Q: What does r2SCAN+rVV10 give for orthorhombic AsMg2N3 in Cmc2_1, no. 36?
A: The net moment is 0.00 μB/formula unit.

Q: What does HISS give for triclinic Co6Fe4NiPd5 in P-1, no. 2 (remark: another spin order may be lower)?
A: The net moment is 27.01 μB/formula unit.

Task: estimate the HSE06 result for monoclinic Co2Fe9Mn3Ni in Cm, no. 8 (remark: another spin order may be lower).
Answer: net moment 40.24 μB/formula unit

Q: What does r2SCAN give for Y4MnN5 in Pmmm?
A: The net moment is 0.39 μB/formula unit.

Task: estimate the r2SCAN+rVV10 result for trigonal Br6LiNbRb in P-31c, no. 163.
Answer: net moment 1.00 μB/formula unit

Q: What does r2SCAN+U give for Sr2FeTaO6 in P21/c?
A: The net moment is 0.00 μB/formula unit.

Q: What does PBEsol give for orthorhombic NiSeTe in Pnma, no. 62?
A: The net moment is 0.00 μB/formula unit.

Q: What does r2SCAN give for cubic RhZn4Zr in F-43m, no. 216?
A: The net moment is 1.00 μB/formula unit.

Task: estimate the r2SCAN result for MgTi2CN2 in Immm.
Answer: net moment 0.00 μB/formula unit

Q: What does r2SCAN+U give for monoclinic CoCuF6 in C2/c, no. 15?
A: The net moment is 2.0 μB/formula unit.

Task: estimate the HSE06 result for delafossite AgAlO2 in R-3m.
Answer: net moment 0.00 μB/formula unit

Q: What does MGGAC give for orthorhombic PtSiV in Pnma, no. 62 (remark: not the ground state)?
A: The net moment is 1.28 μB/formula unit.

Q: What does r2SCAN give for LaNbO3 in Pnma?
A: The net moment is 0.00 μB/formula unit.

Task: estimate the HSE06+D3 result for FeInIrS5 in C2/m.
Answer: net moment 0.00 μB/formula unit

Q: What does r2SCAN+rVV10 give for cubic As4Se8Si in F-43m, no. 216?
A: The net moment is 0.00 μB/formula unit.

Q: What does vdW-DF2 give for spinel LiTi2O4 in Fd-3m?
A: The net moment is 0.00 μB/formula unit.

Q: What does r2SCAN+rVV10 give for tetragonal zinc indium telluride (ZnIn2Te4) in I-4, no. 82?
A: The net moment is 0.00 μB/formula unit.

Task: estimate the TM result for monoclinic Co3Fe2Ni4 in C2/m, no. 12.
Answer: net moment 13.14 μB/formula unit

Task: estimate the r2SCAN+rVV10 result for tetragonal BrSTc in I-4m2, no. 119.
Answer: net moment 0.00 μB/formula unit

Task: estimate the r2SCAN result for cubic Cr4GeS8 in F-43m, no. 216.
Answer: net moment 0.00 μB/formula unit

Q: What does r2SCAN give for tetragonal EuH6Mg2 in P4/mmm, no. 123 (remark: the magnetic order is undecided)?
A: The net moment is 7.00 μB/formula unit.

Q: What does r2SCAN give for orthorhombic B2HfOs in Pnma, no. 62?
A: The net moment is 0.00 μB/formula unit.

Task: estimate the r2SCAN+rVV10 result for orthorhombic AgCdCsS2 in Cmme, no. 67.
Answer: net moment 0.00 μB/formula unit

Q: What does r2SCAN+rVV10 give for monoclinic Cs7SbTe2 in P2_1/m, no. 11?
A: The net moment is 0.00 μB/formula unit.

Task: estimate the r2SCAN+rVV10 result for orthorhombic As2BeGe in Pna2_1, no. 33.
Answer: net moment 0.00 μB/formula unit

Task: estimate the r2SCAN+rVV10 result for rhombohedral LaSe2Tl in R-3m, no. 166.
Answer: net moment 0.00 μB/formula unit

Task: estimate the r2SCANh result for Ag8AsP7N16 in P-4.
Answer: net moment 0.00 μB/formula unit

Task: estimate the HSE06 result for L12 Ni3Pd.
Answer: net moment 2.92 μB/formula unit

Q: What does r2SCAN give for tetragonal CdHgPt2 in P4/mmm, no. 123?
A: The net moment is 0.00 μB/formula unit.

Task: estimate the r2SCAN result for tetragonal Al3Fe4Si in P4/mmm, no. 123 (remark: doubtful: it relaxed to a cell whose proportions differ from the given one's by over 8%; other calculations of this phase find no net moment).
Answer: net moment 4.45 μB/formula unit

Task: estimate the r2SCAN result for HfIr3B4 in P63/m.
Answer: net moment 0.00 μB/formula unit

Task: estimate the r2SCAN result for orthorhombic Ca2MgSn2Sr in Pmm2, no. 25.
Answer: net moment 0.00 μB/formula unit